Calculations on TlNbOBr4 in C2, No. 5 (+1.6% biaxial strain in the (010) plane, other dimensions held) with LDA yield an electron band mass of 0.75 m0.
Calculations on MoNiAg2Al6 in Amm2 (-3% uniaxial strain along [100], other dimensions held) with r2SCAN yield a calculated energy gap of 0.0 eV.
Calculations on NaLi3Si6 in Pnma with HSE06 + SOC yield a S (undoped, τ ∝ 1/DOS, 300 K) of 682 uV/K, a S (undoped, τ ∝ 1/DOS, 600 K) of 360 uV/K and a S (undoped, τ ∝ 1/DOS, 900 K) of 246 uV/K.
With r2SCAN, we obtain for In2GaSn3 in C2/m, No. 12 a width of the photon-energy range with hyperbolic dispersion of 0.00 eV and a mean ε2 over 800–2500 nm (interband only, no Drude term) of 69.
Calculations on Nb_Ta in Ta2O5 in Cm, No. 8 (site 2a at 0.48 0 0.45) with r2SCAN with HSE06 band edges (remark: further charges may be stable) yield an ε(−1/0) − E_v of 4.12 eV.
With r2SCAN, we obtain for V2P in Pnma, No. 62 a room-temperature resistivity of 47 μΩ cm.
Calculations on SrNiPtAl5 in Imm2, No. 44 with r2SCAN yield a free-carrier plasma energy without interband screening of 4.69 eV, an unscreened plasma energy (minimum over polarisation directions) of 4.18 eV, a first (lowest) plasmon energy of 14.68 eV, a quasi-static Q_LSPR (−ε_1/ε_2) at 633 nm of 0.13, an absorptance averaged over the solar spectrum in the opaque limit of 40 % and a T_lum (film thickness 10 nm) of 27 %.
With r2SCAN+rVV10 with HSE06 band edges, we obtain for BaMoO3(100)/SrN6(011) (remark: this method failed a lab check: a barrier's change between two metals on one substrate) an n-type barrier height of 1.53 eV and a p-type barrier height of 3.38 eV.
Calculations on Cd substituting for In (8-fold site) in La3YIn4 in P4/mmm (1 in 16) with PBEsol yield a substitution energy E_sub of 0.4 eV.
Calculations on the (102) surface of Al2SiSe in I-42d with r2SCAN yield a surface energy γ of 0.8 J m⁻².
Calculations on TiAs in P63/mmc, No. 194 with r2SCAN yield an average linear thermal expansivity at room temperature of 9.6 ppm/K, an average linear CTE (300–1000 K) of 10.4 ppm/K, an α_L (full QHA, 300 K) of 10.0 ppm/K, an electronic component α_e of the coefficient of thermal expansion of 0.2 ppm/K, a Gruneisen constant at room temperature of 1.60 and a (∂P/∂T)_V at room temperature of 3.6 MPa/K.
Calculations on MgSnP2O7 in P-1, No. 2 with r2SCAN yield a VB1–VB2 splitting of 0.78 eV.
Calculations on LaIr2P in P6222, No. 180 with r2SCAN yield a density of states at the Fermi level with spin-orbit coupling of 0.29 per eV per atom and a spin-orbit-corrected cohesive energy E_coh of 6.08 eV/atom.
Calculations on neltnerite (CaMn6SiO12) with HSE06 yield a largest sphere-integrated Mn moment magnitude of 3.40 μ_B.
With r2SCAN with HSE06 band edges, we obtain for Sr5Ge3 on Si(110) an n-type barrier height of 0.557 eV and a p-type barrier height of 0.562 eV.
With r2SCAN+rVV10, we obtain for Cs3Bi5Cu2S10 in Pnnm, No. 58 a B/G ratio of 1.78, a longitudinal wave speed c_L of 3.28 km/s, a shear-wave speed c_s of 1.86 km/s, an average sound speed v_avg of 2.06 km/s, a characteristic Debye temperature Θ of 204 K and a minimum lattice contribution to the thermal conductivity of 0.43 W/mK.
Calculations on n-type carriers in C15 Au2Bi with r2SCAN + SOC (remark: The undoped crystal's own electrons and holes change the coefficient by 10 μV/K or more up to 10²¹ per cm³ at 300 K, up to 10²¹ at 600 K and up to 10²¹ at 900 K, and the second set's often at heavier doping and lower temperature too. Those values hang on the overlap, and on giving electrons and holes the same relaxation time. r2SCAN can close a real gap) yield a 600 K Seebeck coefficient when doped to 1e+18 carriers per cubic centimeter of -1 uV/K, a 600 K Seebeck coefficient when doped to 1e+19 carriers per cubic centimeter of -1 uV/K, a 600 K Seebeck coefficient when doped to 1e+20 carriers per cubic centimeter of -1 uV/K and a 600 K Seebeck coefficient when doped to 1e+21 carriers per cubic centimeter of -4 uV/K.
With r2SCAN+rVV10, we obtain for aluminum fluoride (01-12)/dicalcium stannide (100) a work of separation of 0.68 J m⁻², a minimum atom–atom distance between film and substrate of 2.18 angstrom and an interface dipole potential of 0.98 eV.
With r2SCAN+U, we obtain for CeTaV2O6 in R3 an electron band mass of 5.20 m0.
Calculations on LaAuSi3 in I4mm, No. 107 with r2SCAN yield a mean ε2 over 800–2500 nm (interband only, no Drude term) of 35.
Calculations on RbHg2Br5 in P21/m, No. 11 with r2SCAN+rVV10 yield a mean Bader basin volume V_Bader of Rb of 31.0 Å^3, a mean Bader basin volume V_Bader of Hg of 25.0 Å^3 and a mean Bader basin volume V_Bader of Br of 37.0 Å^3.
Calculations on Cu2ZnO4 in Pbcm, No. 57 with r2SCAN yield a hull distance of 68 meV per atom, a cohesive energy per atom of 3.81 eV/atom and a crystal density of 6.26 g/cc.
With GW (G₀W₀@r2SCAN), we obtain for HfTi3O8 in R-3m a calculated energy gap of 2.5 eV.
Calculations on MgCdSSe in P4/mmm with MS-B86bl yield a DOS within ~0.2 eV of E_F of 0.067 states/eV per atom.
With r2SCAN+rVV10, we obtain for zirconium monogermanide (010)/copper(100), coincidence cell 2 a work of separation of 2.62 J m⁻², a minimum atom–atom distance between film and substrate of 2.30 angstrom and a contact potential difference of -1.12 eV.
With r2SCAN+rVV10 and r2SCAN, we obtain for GaAlSb2 in R3m a Froehlich coupling parameter of the electron polaron of 0.038, an e⁻ polaron binding energy of 1.2 meV, a conduction-band polaron mass of 0.064 m0, an α_h of 0.087, an E_b (hole polaron) of 2.9 meV and a polaronic hole mass of 0.37 m0.
Calculations on Pd5InAs in P4/mmm, No. 123 with PBEsol yield an electron-phonon resistivity at room temperature along the direction of highest conductivity of 8.40 μΩ cm, a ratio of the largest to the smallest principal resistivity of 1.66, a phonon-limited electrical resistivity at 77 K from the Ziman formula of 2.06 μΩ cm, a temperature coefficient of the phonon-limited resistivity at room temperature of 0.353 % per K, a τ_Drude(300 K) of 40.8 fs and a ħω_p (PBEsol) of 3.24 eV.
Calculations on PuAlSiH in P-6m2, No. 187 with r2SCAN yield a C_abs/V of a small sphere in water (400–700 nm) of 10 μm²/μm³ and a C_abs/V of a small sphere in water (700–1350 nm) of 4.4 μm²/μm³.
With BEEF-vdW, we obtain for F_i in Nb5Ge in Cmmm, No. 65 a ΔM_tot of the cell on adding one F atom of 0.00 μ_B.
With r2SCAN, we obtain for NaAc2InS5 in Cmc21 a hull distance of 12 meV per atom, a cohesive energy per atom of 4.70 eV/atom, a crystal density of 5.60 g/cc and a ΔH_f (incl. SOC) of -1.885 eV/atom.
Calculations on FrKTe2 in P-62m, No. 189 with r2SCAN+rVV10 yield a Fr-site V_zz of -2.75 ×10²¹ V/m², a Fr-site field-gradient asymmetry parameter of 0.08, a K-site V_zz of -0.171 ×10²¹ V/m², a K-site field-gradient asymmetry parameter of 0.29, a magnitude of the K quadrupole coupling constant of 0.249 MHz and a highest zero-field quadrupole resonance frequency of the K nuclei of 0.126 MHz.
Calculations on p-type transport in Ba5B4O10F2 in C2/c, No. 15 with HSE06 + SOC (remark: The holes are so heavy that they may hop rather than move in bands, which the calculation assumes) yield a 600 K Seebeck coefficient when doped to 1e+18 carriers per cubic centimeter of 736 uV/K, a 600 K Seebeck coefficient when doped to 1e+19 carriers per cubic centimeter of 538 uV/K, a 600 K Seebeck coefficient when doped to 1e+20 carriers per cubic centimeter of 339 uV/K and a 600 K Seebeck coefficient when doped to 1e+21 carriers per cubic centimeter of 142 uV/K.